DFT results

At the r²SCAN level, W2Co3Rh3 in Pm shows a bulk modulus B0 of 265 GPa. According to r²SCAN+rVV10, Rb3Sc2Cl9 in R-3c (at 300 K) has a frequency below which phonons contribute 50% of κL in 100 nm grains of 35 cm⁻¹ and a frequency below which phonons contribute 90% of κL in 100 nm grains of 317 cm⁻¹. According to r²SCAN+rVV10, Y5GaS9 in P-1 has a theoretical bandgap of 2.23 eV. At the r²SCAN+U+rVV10 level, NiCo2O6 in Cmce shows an in-plane electron effective mass of 1.4 mₑ, a me* (DOS) of 4.1 mₑ, an effective density of states in the conduction band at 300 K of 2.1e+20 per cm³, an energy separation to the next conduction band of the same spin of 0.00 eV, a hole effective mass mh* of 1.8 mₑ and an in-plane hole mass of 2.2 mₑ. At the r²SCAN+SOC level, negative charge carriers (e⁻) in RbZn(HSeO3)2Br in P2/c shows a peak thermoelectric power factor per relaxation time at 300 K for a thermopower magnitude of 100 μV/K or more of 4.9 ×10¹⁰ W/(m K² s). According to r²SCAN, In5GaP5Sb in Pmm2 has a cell volume per atom of 26.2 A^3/atom. According to r²SCAN, CaAg4ZnIn2 in R-3m has a minimum silver–zinc bond distance d_min of 2.62 Å, a minimum silver–indium bond distance d_min of 2.75 Å and a minimum calcium–silver bond distance d_min of 3.18 Å. At the r²SCAN with HSE06 band edges level, N on O's site in CaGe2O5 in P-1 (site 2i at 0.38 0.23 0.07) shows an unpaired electron count at charge +3 of 0.00, an unpaired electron count at charge +2 of 1, an unpaired electron count at charge +1 of 0.00, an unpaired electron count at charge 0 of 1 and an unpaired electron count at charge -1 of 0.00.